Simulation summary

[vdW-DF3-opt1] Cd₂NH (R3̄m): unit cell volume (hexagonal axes, 12 atoms) = 160.4 Å³